Simulation summary

With MACE-MPA-0 (machine-learned potential), we obtain for Sn4S5Te3 [R3m] a unit cell volume (hexagonal axes) of 1006 Å³, a number of formula units Z of 3 and a volume per atom of 27.94 Å³.
With r2SCAN+rVV10, we obtain for NpTe₃ [No. 63] a unit cell volume (Z = 4) of 493.6 Å³ and a volume per atom of 30.85 Å³.
Calculations on GeSn [No. 216] with PET-OMAD-S (machine-learned potential) yield a unit cell volume of 228.2 Å³ and a number of formula units Z of 4.
Calculations on InRhU [No. 189] with r2SCAN yield a unit cell volume of 192.0 Å³ and a number of formula units Z of 3.